Simulation summary

Calculations on Cs₂GeH₃ (space group No. 156) with r²SCAN yield a spectral width of the transparent region above the lowest plasmon frequency of 1.94 eV, a width of the energy window where the principal components of Re ε differ in sign of 0.48 eV, a metric chroma (C*) of 1, a L* value of 17, a color coordinate a* of 1 and a b* of 1.